Formula; Symmetry; Theory; Remark; Result
As1 Ga4 P3; No. 8; GFN1-xTB (tight binding); -; conventional cell volume (16 atoms) 365.1 Å³
Cu8 Nb1 V3; No. 12; BEEF-vdW; -; "conventional cell volume 311.9 Å³; number of atoms in the cell 24"
wurtzite zinc telluride; No. 186; HSE06+D3; -; conventional cell volume (Z = 2) 110.4 Å³
Fe1 Ni3; No. 166; r2SCAN meta-GGA; -; conventional cell volume (hexagonal axes, Z = 3) 130.2 Å³
C3 Ge1 Ru4; No. 160; DFT (PBEsol); -; "conventional cell volume (hexagonal axes) 296.5 Å³; number of atoms in the cell 24"
PdSbAs; Pmn21; PET-OMat-S (machine-learned potential); doubtful: it relaxed to a cell whose proportions differ from the given one's by over 8%; "conventional cell volume 131.0 Å³; number of atoms in the cell 6"
Al6 Ca4 O14; No. 160; HSE06 hybrid DFT; -; "conventional cell volume (hexagonal axes) 1052 Å³; number of atoms in the cell 72; volume per atom 14.61 Å³"
As1 La1 Se1 Sr1; No. 160; DFT (PBEsol); -; "conventional cell volume (hexagonal axes) 353.2 Å³; number of atoms in the cell 12"
In1 N2 Sc1; No. 10; r2SCAN meta-GGA; -; "conventional cell volume 443.8 Å³; number of atoms in the cell 32; volume per atom 13.87 Å³"
As1 Ca1 Ni2 Si1; No. 107; DFT (PBEsol); -; "conventional cell volume 153.0 Å³; number of formula units Z 2"
barium hexafluorogermanate (BaGeF₆); No. 166; r2SCAN meta-GGA; -; conventional cell volume (hexagonal axes, Z = 3) 332.6 Å³
B2 Cd2 Ir1 Rh4 Si1; No. 127; r2SCAN meta-GGA; -; "conventional cell volume 259.2 Å³; number of atoms in the cell 20"
carbon disulfide (CS₂); No. 136; optB88-vdW; -; "conventional cell volume 157.0 Å³; number of formula units Z 2"
In1 N3 Nd2; No. 62; r2SCAN meta-GGA; -; "conventional cell volume 373.4 Å³; number of atoms in the cell 24"
Ir3 La2 Sb4; No. 62; r2SCAN meta-GGA; -; "conventional cell volume 835.9 Å³; number of atoms in the cell 36"
gallium ferrite (FeGaO₃); No. 155; r2SCAN meta-GGA; -; "conventional cell volume (hexagonal axes) 296.0 Å³; number of atoms in the cell 30"